First-principles data

At the r2SCAN level, Cu₃Co₃S₈ (copper cobalt sulfide) in R3̄m, #166 shows an interband part of Im ε(ω) at a photon energy of 3 eV of 8.7 and an interband part of Im ε(ω) at a photon energy of 5 eV of 2.8.
According to r2SCAN, Cu7Au3Al4 in C2/m has a R(450 nm) of 52 %, a R(550 nm) of 49 %, a R(633 nm) of 60 % and a R(650 nm) of 63 %.
At the r2SCAN level, the (011) surface of dimolybdenum boride (Mo₂B) in Fddd, #70 shows a surface energy γ of 3.15 J/m2.
At the r2SCAN level, Ag2GeSbS4 in Pmn21 shows a cell parameter a of 9.750 Å, a b-axis lattice constant of 6.199 Å and a lattice constant c of 5.974 Å.
According to r2SCAN, TlDyTe₂ (thallium dysprosium telluride) in R3̄m, #166 has a shear elastic modulus of 21 GPa and a Young's modulus E of 52 GPa.
According to r2SCAN+rVV10, GaAl₂Te₃ (gallium aluminum telluride) in C2/m, #12 (for T = 600 K) has a median group velocity vg of the heat carriers in the direction of maximum thermal conductivity of 1.4 km s⁻¹ and a τ_median of heat carriers along the axis of largest κ of 13 ps.
According to HSE06 + spin-orbit coupling, holes in Be₂O₁₀P₃Rb in C2/c, #15 (remark: The holes are so heavy that they may hop rather than move in bands, which the calculation assumes) has a thermoelectric power at 300 K and a carrier density of 1e+18 cm⁻³ of 787 μV/K, a thermoelectric power at 300 K and a carrier density of 1e+19 cm⁻³ of 589 μV/K, a thermoelectric power at 300 K and a carrier density of 1e+20 cm⁻³ of 390 μV/K and a thermoelectric power at 300 K and a carrier density of 1e+21 cm⁻³ of 188 μV/K.
At the r2SCAN + spin-orbit coupling level, YRh₃Si₂ (yttrium rhodium silicide) in P6/mmm, #191 (remark: The undoped crystal's own electrons and holes change the coefficient by 10 μV/K or more up to 10²¹ per cm³ at 300 K, up to 10²¹ at 600 K and up to 10²¹ at 900 K, and the second set's often at heavier doping and lower temperature too. Those values, of which some even have their sign reversed, hang on the overlap, and on giving electrons and holes the same relaxation time. HSE06 gives these bands no gap) shows an intrinsic Seebeck coefficient at 300 K of -3 μV/K, an intrinsic Seebeck coefficient at 600 K of -6 μV/K and an intrinsic Seebeck coefficient at 900 K of -7 μV/K.
According to HSE06, Al₂AsIn₂P₃ in P4̄m2, #115 has a lowest ω_opt(Γ) (< 0 if imaginary) of 55.69 cm⁻¹.
According to LDA, Ti2Mo2Rh in I4/mmm (remark: doubtful: it includes the strain energy of another functional's geometry) has a ΔHf of -0.47 eV/atom.
At the r2SCAN+U level, Ca₂CrTiO₆ (calcium chromium titanium oxide) in P2₁/c, #14 shows a Curie temperature TC of 44 K, a MFA critical temperature Tc of 65 K, a ΘCW of 65 K, a magnon bandwidth of 48 meV, a spin-wave stiffness constant D of 54 meV Å² and an A_exch of 0.40 pJ/m.
According to HSE06, interstitial H in Ca2Al2O5 in Fmmm has an E(+1/−1) - E_VBM of 3.03 eV and an E_CBM - E(+1/−1) of 2.13 eV.
At the r2SCAN level, Y5Zn4Ga in P4/mmm shows an average Bader charge of Y of 1.48 e, an average Bader charge of Zn of -1.46 e and an average Bader charge of Ga of -1.57 e.
At the r2SCAN level, ThCr2Si2-type As₂BaRh₂ in I4/mmm, #139 shows a mean atomic volume of 21.4 Å³ per atom.
According to CHGNet 0.3.0 (machine-learned potential), MnP-type vanadium(II) sulfide (+1% biaxial strain parallel to (001)) has a lowest ω_opt(Γ) (< 0 if imaginary) of 101.4 cm⁻¹.
At the rVV10 level, C20H16Br2 in P-1 (+0.75% biaxial strain in the (001) plane) shows a strain energy per atom of 0.074 meV atom⁻¹, a mean in-plane stress σ∥ (positive = tensile) of 0.136 GPa and a mh* (harmonic average over directions) of 3.894 m₀.